Simulation summary

Fe3Ti4Zn5 (P-6m2, hexagonal) | DFT-r2SCAN | volume of the unit cell 169.9 Å³ | number of atoms in the cell 12 | volume per atom 14.16 Å³
FLaTe (P63/mmc, hexagonal) | DFT-PBEsol | volume of the unit cell (Z = 2) 140.0 Å³ | volume per atom 23.34 Å³
Al2As3Ga2InP2 (Pm, monoclinic) | DFT-PBEsol | volume of the unit cell 454.5 Å³ | number of atoms in the cell 20 | volume per atom 22.73 Å³
PtFe5 (P-1) | DFT-PBEsol | volume of the unit cell 72.10 Å³ | number of formula units Z 1
PbY2Zn2 (P4/mbm, tetragonal) | HSEsol | volume of the unit cell (10 atoms) 227.0 Å³
HfNiRuGa (F-43m) | DFT-r2SCAN | volume of the unit cell 233.0 Å³ | number of formula units Z 4
AlBi2MnO6 (R3, rhombohedral) | DFT-PBEsol | volume of the unit cell (hexagonal axes, Z = 3) 347.3 Å³
PdSiTe4 (Cmc21, orthorhombic) | r2SCAN+rVV10 | volume of the unit cell 674.6 Å³ | number of atoms in the cell 24
RhCo8 (I4/mmm) | DFT-PBEsol | volume of the unit cell 195.4 Å³ | number of formula units Z 2 | volume per atom 10.85 Å³
VGe (P213) | BEEF-vdW | volume of the unit cell (Z = 4) 116.0 Å³ | volume per atom 14.50 Å³
F8H3Sb (P21, monoclinic) | r2SCAN+rVV10 | volume of the unit cell (24 atoms) 264.7 Å³
GaAlTeS2 (Cmc21) | HSE06+D3 | volume of the unit cell (Z = 4) 432.6 Å³
La5Si3 (I4/mcm, tetragonal) | optB88-vdW | volume of the unit cell (Z = 4) 889.6 Å³ | volume per atom 27.80 Å³
Ag7Cu (Fmmm, orthorhombic) | GFN1-xTB (tight binding) | volume of the unit cell 587.3 Å³ | number of atoms in the cell 32
GeKNdS4 (P21, monoclinic) | r2SCAN+rVV10 | volume of the unit cell 360.2 Å³ | number of atoms in the cell 14
C2Gd2Ir5Ni (P4/mbm, tetragonal) | PBE+U | volume of the unit cell 285.6 Å³ | number of formula units Z 2 | volume per atom 14.28 Å³
spinel magnesium indium oxide (Fd-3m, cubic) | DFT-PBEsol | volume of the unit cell 716.1 Å³ | number of atoms in the cell 56 | volume per atom 12.79 Å³
FO4V3 (Cc, monoclinic) | r2SCAN+U | volume of the unit cell 342.4 Å³ | number of atoms in the cell 32 | volume per atom 10.70 Å³
cadmium(II) oxide (Fm-3m, cubic) | DFT-r2SCAN | volume of the unit cell (Z = 4) 105.4 Å³ | volume per atom 13.18 Å³
NaSSeY (Cmmm, orthorhombic) | DFT-r2SCAN | volume of the unit cell (Z = 4) 383.4 Å³
sodium ferrate (Cmcm, orthorhombic) | r2SCAN+U | volume of the unit cell (28 atoms) 374.6 Å³
Cs2O3Pb (Cmcm, orthorhombic) | DFT-HSE06 | volume of the unit cell 544.3 Å³ | number of atoms in the cell 24
PtZn3Zr4 (Pmm2, orthorhombic) | DFT-r2SCAN | volume of the unit cell 151.4 Å³ | number of formula units Z 1
Pb7S5Se2 (R-3m, rhombohedral) | DFT-PBEsol | volume of the unit cell (hexagonal axes) 1110 Å³ | number of formula units Z 3 | volume per atom 26.44 Å³